formula	space group	theory	remark	magnetic moment per formula unit [μB]
Sc$_2$CoPb	P4/mmm	r²SCAN	doubtful: it relaxed to a cell whose proportions differ from the given one's by over 8%; another spin order may be lower	1.22